Calculated properties

Calculations on Mg3Pt12Zn in P4/mmm with DFT-r2SCAN yield a cell volume V (16 atoms) of 241.1 Å³ and a volume per atom of 15.07 Å³.
Calculations on tetragonal LiBiGe₂O₆ in P4/mmm with PET-OMat-S (machine-learned potential) yield a conventional cell volume (Z = 1) of 109.1 Å³ and a volume per atom of 10.91 Å³.
With DFT-HSE06, we obtain for rhombohedral Ga₃AlPAs₃ in R3m a conventional cell volume (hexagonal axes) of 535.0 Å³, a number of formula units Z of 3 and a volume per atom of 22.29 Å³.
With r2SCAN+rVV10, we obtain for hexagonal TaInS₂ in P6̄m2 a unit cell volume of 82.45 Å³ and a number of formula units Z of 1.